{"compound": "CaIrCoSi2", "space_group": "F222, #22", "system": "F222-type ordering", "method": "optPBE-vdW", "remark": "doubtful: it includes the strain energy of another functional's geometry", "energy per atom referenced to the I-4m2 atomic arrangement [meV/atom]": 0.365}